Computed values

| Formula | Space group | Functional | Result |
|---|---|---|---|
| HgSe$_2$Te$_2$Zn$_3$ | Pm | BEEF-vdW | cell volume (8 atoms) 231.8 Å³ |
| BaLaIr | P3m1 | PET-MAD-S 1.6 (machine-learned potential) | conventional cell volume 114.9 Å³; number of formula units Z 1; volume per atom 38.31 Å³ |